Calculated properties

crystal  symmetry  system  functional  result  observed
LiCoO₂  P6₃mc, hexagonal  no spin  r²SCAN+U  mass density 4.72 g/cm³  LiCoO2 (layered rhombohedral, R-3m): density = 5.05 g/cm³
BaSrVO4  Cmcm  -  r²SCAN+U  mass density 5.63 g/cm³; signed distance to the hull of all other phases (positive above) 33 meV atom⁻¹  -